Simulation summary

DFT-r2SCAN gives GdBiFe2O6 (0 1 0) in Pm a surface energy per unit area of 0.7 J m⁻².